DFT results

Crystal & Space group & Functional & Remark & Result \\
\hline
TaZrSr₂O₆ & P4/mmm & DFT (r2SCAN) & - & volume of the unit cell (10 atoms) 137.3 Å³ \\
AlPt₃ & Fm3̄m & SCAN & - & volume of the unit cell (Z = 4) 236.1 Å³ \\
Re2AlGaSi2 & Pmma & PET-OMAD-S (machine-learned potential) & - & unit cell volume (12 atoms) 161.9 Å³ \\
SnZrTi₂Pb₄O₁₂ & Fmm2 & DFT-PBEsol & - & volume of the conventional unit cell 1065 Å³; number of formula units Z 4 \\
InMn₂AgTe₄ & I4̄2m & MS0 & - & cell volume 513.3 Å³; number of formula units Z 2; volume per atom 32.08 Å³ \\
BeWO4 & F-43m & DFT-PBEsol & - & cell volume (24 atoms) 481.1 Å³; volume per atom 20.05 Å³ \\
PuCsO₄ & P2₁/c & DFT (r2SCAN) & - & volume of the conventional unit cell (24 atoms) 443.5 Å³; volume per atom 18.48 Å³ \\
CdHg2S2Se & R3m & PET-OMAD-S (machine-learned potential) & - & unit-cell volume (hexagonal axes, Z = 3) 472.0 Å³ \\
Sn₂CaO₅ & C2/c & hybrid DFT (HSE06) & - & cell volume V (Z = 4) 452.4 Å³ \\
RhFe₂ & I4/mmm & DFT (r2SCAN) & - & cell volume V 77.10 Å³; number of atoms in the cell 6 \\
Cd3Zn2Te4Se & Cm & hybrid DFT (HSE06) & - & unit cell volume (20 atoms) 626.4 Å³ \\
TaCN₃ & Pm & r²SCAN+rVV10 & - & volume of the unit cell 62.95 Å³; number of formula units Z 1 \\
GaAu₆Pd & I4/mmm & DFT-PBEsol & - & volume of the unit cell 263.4 Å³; number of formula units Z 2 \\
RhCdTlF₆ & P312 & DFT-PBEsol & - & unit cell volume 160.8 Å³; number of formula units Z 1; volume per atom 17.87 Å³ \\
InPdSr & Pnma & DFT (r2SCAN) & - & volume of the conventional unit cell (12 atoms) 299.5 Å³ \\
Y₂BaO₃ & C2/m & DFT (r2SCAN) & - & cell volume 191.1 Å³; number of atoms in the cell 12 \\
Cu₂LiBa & R3m & WC & - & volume of the conventional unit cell (hexagonal axes) 263.3 Å³; number of formula units Z 3 \\
Ru₂ScZr₂Mg & P4mm & DFT (r2SCAN) & - & conventional cell volume (6 atoms) 113.8 Å³ \\
TiSn(BO3)2 & R-3 & DFT (r2SCAN) & - & conventional cell volume (hexagonal axes, Z = 3) 333.9 Å³ \\
Pd₂Mo & Immm & SevenNet-0 (machine-learned potential) & - & volume of the conventional unit cell (6 atoms) 91.31 Å³; volume per atom 15.22 Å³ \\
CuCsF₄ & I4/mcm & r²SCAN+U & - & unit cell volume 470.4 Å³; number of formula units Z 4 \\
Bi₂Cs₄O₅ & Cm & r²SCAN+rVV10 & - & conventional cell volume 595.3 Å³; number of formula units Z 2 \\
orthorhombic GaLaO₃ & - & DFT (r2SCAN) & - & cell volume 236.4 Å³; number of formula units Z 4 \\
TiZrO₄ & P2₁/m & DFT-PBEsol & - & unit-cell volume (12 atoms) 223.2 Å³; volume per atom 18.60 Å³ \\
NiO & R3m & r²SCAN+U & - & unit cell volume (hexagonal axes, Z = 30) 551.4 Å³; volume per atom 9.190 Å³ \\
K₂CsH₆N₃ & Cm & DFT-PBEsol & - & volume of the conventional unit cell (Z = 2) 359.8 Å³; volume per atom 14.99 Å³ \\
YFe2AsF4 & C2/m & r²SCAN+U & - & cell volume (Z = 2) 281.0 Å³; volume per atom 17.56 Å³ \\
C₁₂H₁₇NS & P2₁ & r²SCAN+rVV10 & - & unit cell volume 537.5 Å³; number of formula units Z 2; volume per atom 8.670 Å³ \\
ZrSi₃O₈ & P4̄m2 & rigid-ion Morse (force field) & - & unit cell volume 244.8 Å³; number of formula units Z 1; volume per atom 20.40 Å³ \\
Ga₆PdY₂ & Fm3̄m & DFT (r2SCAN) & - & volume of the unit cell 670.7 Å³; number of formula units Z 4; volume per atom 18.63 Å³ \\
monoclinic Ga2S3 & Cc & SCAN & - & conventional cell volume 436.6 Å³; number of atoms in the cell 20 \\
Au₂SiSe₂S & Cmc2₁ & MACE-MPA-0 (machine-learned potential) & doubtful: it relaxed to a cell whose proportions differ from the given one's by over 8% & volume of the conventional unit cell (Z = 4) 721.6 Å³ \\